Q: What does r2SCAN+rVV10 give for Cs5BaI8 in I-4?
A: The energy above hull is 61 meV/atom, the cohesive energy is 2.96 eV/atom, the states at Fermi level is 0.72 per eV per atom, the unenhanced Sommerfeld coefficient is 23.7 mJ/(mol K²), the density is 4.43 g/cm³ and the formation energy with spin-orbit coupling is -1.683 eV/atom.

Q: What does r2SCAN give for Sr2AlGe in Amm2?
A: The energy above hull is 32 meV/atom, the cohesive energy is 3.30 eV/atom, the states at Fermi level is 0.36 per eV per atom, the unenhanced Sommerfeld coefficient is 3.36 mJ/(mol K²) and the density is 3.69 g/cm³.

Q: What does r2SCAN give for Sc2MgAl in P4/mmm?
A: The energy above hull is 37 meV/atom, the cohesive energy is 3.60 eV/atom, the states at Fermi level is 0.50 per eV per atom, the unenhanced Sommerfeld coefficient is 4.76 mJ/(mol K²) and the density is 2.75 g/cm³.

Q: What does PBEsol+DMFT give for RhPtGe2 in Pmn21?
A: The electronic heat capacity coefficient γ is 1.616 mJ/(mol K²).

Task: estimate the r2SCAN result for NdMnB4 in Pbam.
Answer: energy above hull 36 meV/atom, states at Fermi level 0.26 per eV per atom, unenhanced Sommerfeld coefficient 3.60 mJ/(mol K²), density 6.40 g/cm³ and net moment without 4f moments 0.00 μB per formula unit

Task: estimate the r2SCAN result for Sr2AgGa7 in P-4m2.
Answer: energy above hull 1 meV/atom, cohesive energy 3.09 eV/atom, states at Fermi level 0.26 per eV per atom, unenhanced Sommerfeld coefficient 6.1 mJ/(mol K²) and density 6.09 g/cm³

Q: What does PBEsol+DMFT give for Ta2V3C2N3 in P3m1?
A: The electronic heat capacity coefficient γ is 16.09 mJ/(mol K²).

Q: What does r2SCAN give for TiCrGaC in P-3m1?
A: The energy above hull is 91 meV/atom, the cohesive energy is 5.12 eV/atom, the states at Fermi level is 0.37 per eV per atom, the unenhanced Sommerfeld coefficient is 3.48 mJ/(mol K²) and the density is 5.86 g/cm³.

Task: estimate the r2SCAN result for Hf2ZrPd in P4/mmm.
Answer: energy above hull 47 meV/atom, cohesive energy 5.97 eV/atom, states at Fermi level 0.79 per eV per atom, unenhanced Sommerfeld coefficient 7.40 mJ/(mol K²), density 11.41 g/cm³ and formation energy with spin-orbit coupling -0.345 eV/atom

Task: estimate the r2SCAN result for LaAuOTe in Cmme.
Answer: vibrational entropy (50 K) 32.4 J/(mol K), vibrational entropy (100 K) 70.8 J/(mol K), vibrational entropy (200 K) 124.4 J/(mol K), vibrational entropy (298 K) 160.4 J/(mol K), vibrational entropy (600 K) 227.2 J/(mol K) and vibrational entropy (1000 K) 277.6 J/(mol K)

Task: estimate the r2SCAN+rVV10 result for Y2MnSe4 in Fd-3m.
Answer: isochoric heat capacity (50 K) 62.3 J/(mol K), isochoric heat capacity (100 K) 123.2 J/(mol K), isochoric heat capacity (200 K) 158.9 J/(mol K), isochoric heat capacity (298 K) 167.3 J/(mol K), isochoric heat capacity (600 K) 172.9 J/(mol K) and isochoric heat capacity (1000 K) 173.6 J/(mol K)

Q: What does r2SCAN give for Y6Al2Bi in Immm?
A: The energy above hull is 61 meV/atom, the cohesive energy is 4.23 eV/atom, the states at Fermi level is 0.67 per eV per atom, the unenhanced Sommerfeld coefficient is 14.22 mJ/(mol K²), the density is 5.11 g/cm³ and the formation energy with spin-orbit coupling is -0.420 eV/atom.